Calculated properties

## BaGaGeH (space group P3m1)
r2SCAN results
volume of the unit cell (4 atoms): 85.08 Å³

## alpha-Zr (space group P63/mmc)
LDA results
volume of the unit cell: 43.32 Å³
number of atoms in the cell: 2

## Cu (space group Fm-3m)
r2SCAN results
volume of the unit cell (4 atoms): 45.76 Å³

## HfAg (space group P4/nmm)
optB86b-vdW results
volume of the unit cell: 76.44 Å³
number of atoms in the cell: 4

## SrGaN (space group P4/nmm)
r2SCAN results
volume of the unit cell (6 atoms): 112.5 Å³
volume per atom: 18.75 Å³

## NaCN (space group Imm2)
r2SCAN results
volume of the unit cell: 95.22 Å³
number of formula units Z: 2
volume per atom: 15.87 Å³

## Pt2ZrAl (space group P63/mmc)
r2SCAN results
volume of the unit cell (Z = 2): 137.1 Å³

## Cd2ZnSe2S (space group Cmc21)
r2SCAN+rVV10 results
volume of the unit cell (Z = 4): 601.2 Å³